Calculated properties

r²SCAN+U predicts that NiTi2O5 (C2/c) has a mean on site force constant (Ni) of 189 N/m, a mean on site force constant (Ti) of 356 N/m and a mean on site force constant (O) of 215 N/m. r²SCAN+rVV10 gives SnSb$_4$Se$_7$ (P$\bar{3}$m1, #164) a mean on site force constant (Sn) of 53 N/m, a mean on site force constant (Sb) of 71 N/m and a mean on site force constant (Se) of 65 N/m. r²SCAN+rVV10 predicts that Bi$_8$Te$_3$ (R$\bar{3}$m, #166) has a mean on site force constant (Bi) of 78 N/m and a mean on site force constant (Te) of 62 N/m. DFT-r2SCAN predicts that NiTi$_3$S$_6$ (R$\bar{3}$, #148) has a mean on site force constant (Ni) of 66 N/m, a mean on site force constant (Ti) of 131 N/m and a mean on site force constant (S) of 145 N/m.